Computed values

Boltzmann equation in r²SCAN, with Mo's mass set to 40 gives trigonal MgBeMn2Al4Mo3O16 in #156 (temperature: 300, mass of: Mo, mass: 40.0) (remark: without scattering by spins) a lattice thermal conductivity along b at 300 K by the Boltzmann equation in r2SCAN, with one element's mass changed of 13.19 W/(m K) and a lattice thermal conductivity along c at 300 K by the Boltzmann equation in r2SCAN, with one element's mass changed of 9.43 W/(m K).